formula	space group	case	method	frequency below which heat is carried (50%) [cm-1]	frequency below which heat is carried (90%) [cm-1]
MgInAlS4	I-4, #82	at T = 300 K	r2SCAN	39	71
Sr6N2Te3	I4/mmm, #139	at T = 300 K	r2SCAN+rVV10	54	295
hexagonal titanium diboride	-	at T = 600 K	r2SCAN	168	604
Sr2FeAsO6	Fm-3m, #225	at T = 600 K	r2SCAN+U	112	314
SbBO4	I41/amd, #141	at T = 300 K	r2SCAN	102	274
BaMg2Hf2O7	I4/mmm, #139	at T = 300 K	r2SCAN	92	362
Ba3MnS5	I4/mcm	at 300 K	r2SCAN+rVV10	32	123
CaAl2SiN4	Pmn21	at 600 K	r2SCAN	101	354
Rb2Al2Sb3	C2/m, #12	at T = 300 K	r2SCAN+rVV10	32	85
Sr2FeO3Cl	P4/nmm, #129	at T = 600 K	r2SCAN+U	70	356
Al(SeO4)F	C2/c, #15	at T = 300 K	r2SCAN	90	323
MgS2	Pa-3, #205	at T = 300 K	r2SCAN	97	212